Calculated properties

compound	symmetry	case	method	result
ScKFr2F6	Fm-3m, #225	-	r2SCAN shifted to the HSE06 gap	direct absorption onset at α = 10 μm⁻¹ 9.07 eV; direct-transition absorption coefficient α(589 nm) 0.00 per μm; theoretical maximum power conversion efficiency of a 0.5 μm thick solar cell from direct absorption 0.0 %
TaNiSe5	Cmcm	-	r2SCAN+rVV10	average interband contribution to Im(ε) in the 800–2500 nm range 21
Ti3Bi4O12	Pc, #7	vanadium dopant on a Ti site, site 2a at 0.58 0.25 0.36	r2SCAN with HSE06 band edges	zero-phonon transition energy for hole capture by the q = 0 defect 2.27 eV; Franck–Condon shift for hole capture at charge 0 0.81 eV; mean phonon energy Eph for capture of a hole by the 0 charge state 68 meV; lower-bound Huang-Rhys factor for capture of a hole by the defect with charge 0 11.9; classical energy barrier for hole capture by multiphonon emission at charge 0 0.65 eV; peak photon energy emitted if hole capture by the 0 charge state is radiative 1.46 eV
ScTe3	Cmcm, #63	-	r2SCAN+rVV10	second-largest principal plasma energy ħω_p as a fraction of the largest 0.94; integrated solar absorptance A_sol of an optically flat surface 42 %; light transmittance τv of a layer of thickness 10 nm under daylight illumination 39 %; LSPR quality factor −ε′/ε″ (λ = 1064 nm) 1.90; reflectivity R(λ = 1064 nm) 69 %; polarization contrast in reflectance at 1064 nm 60 points
AuCu5	Cmmm, #65	-	r2SCAN+rVV10	formation energy from the elements 0.0 eV per atom
MnCrMo	Imma, #74	-	r2SCAN	plasma frequency 3.31 eV; r.m.s. Fermi speed 2.30 ×10⁵ m/s; interconnect figure of merit ρλ 11.4 ×10⁻¹⁶ Ω m²; lowest free-carrier plasma energy 2.78 eV; plasma frequency along the direction where it is highest 3.88 eV; figure of merit ρλ along the optimal transport axis 8.83 ×10⁻¹⁶ Ω m²
Dy2O2Te	I4/mmm, #139	-	HSE06	undoped electrical conductivity over relaxation time at 900 K 0.00079 ×10¹⁸ per Ω m s
CoFe14Ge	Cmmm, #65	(001) slab, Fe2CoGe termination above 4 Fe and, on the other side, 4 Fe termination above 4 Fe and 4 Fe	r2SCAN	mean E_surf 2.21 J m⁻²; mean tensile surface stress τ (in-plane average) 2.2 N/m
InNb6Ti	Pm-3, #200	-	r2SCAN	shear modulus G 51.1 GPa; Young's modulus 139 GPa; Poisson coefficient 0.36; density 8.16 g/cm3; bulk modulus under hydrostatic loading 162 GPa; universal anisotropy index (5G_V/GR + KV/KR − 6) 0.03
α-MnB2O4	-	-	r2SCAN+U	magnetic moment per atom 0.0 Bohr magnetons per atom
LiVO(PO4)	Pnma	at 600 K	r2SCAN+U	frequency at 50% cumulative lattice thermal conductivity 90 cm-1; frequency at 90% cumulative lattice thermal conductivity 834 cm-1
MgZn2(AsO4)2	P21/c	N on O's site, site 4e at 0.21 0.57 0.14	DD-RSH-CAM	(0/−1) CTL above the VBM 4.72 eV; (0/−1) CTL below the CBM 2.67 eV